- Ag6Ga8Sn in R-3: r2SCAN meta-GGA conventional cell volume (hexagonal axes) 826.7 Å³, number of formula units Z 3
- Lu₂O₂Cl₅ in Cmmm, #65: LDA+U cell volume V 405.7 Å³, number of formula units Z 2, volume per atom 22.54 Å³
- Rb2CuVSe4 in Fddd: r2SCAN+rVV10 unit cell volume (64 atoms) 1835 Å³
- W₂ReO₉ in P3̄m1, #164: DFT (PBEsol) unit cell volume (Z = 1) 163.9 Å³